r2SCAN+rVV10 run on amorphous silicon-carbon-hydrogen (52 at.% Si, 23 at.% C and 25 at.% H, 2.187 g/cm3) (remark: a learned potential made the glass) finished: average Born effective charge of C = -2.71 e, average Born effective charge of H = -0.56 e, average Born effective charge of Si = 1.46 e
r2SCAN+rVV10 run on amorphous Si83Zn17 oxide (remark: a learned potential made the glass; the cells have voids) finished: average Born effective charge of O = -1.62 e, average Born effective charge of Si = 3.20 e, average Born effective charge of Zn = 1.90 e
r2SCAN+rVV10 run on amorphous silicon calcium boron oxynitride (Ca/(Si+Ca+B) = 0.39, B/(Si+Ca+B) = 0.1, N/(N+O) = 0.18) (remark: a learned potential made the glass) finished: average Born effective charge of B = 1.91 e, average Born effective charge of Ca = 2.37 e, average Born effective charge of N = -2.08 e, average Born effective charge of O = -1.82 e, average Born effective charge of Si = 3.07 e